DFT results

Formula & Space group & System & Method & Absorption onset (α = 1 μm⁻¹) [eV] \\
\hline
K16PdS40Ti15 & P1 & gap: own, wavelength: 589, thickness: 500 & r2SCAN with independent particles and r2SCANh's gap, where absorption reaches 1 per μm & 1.37 \\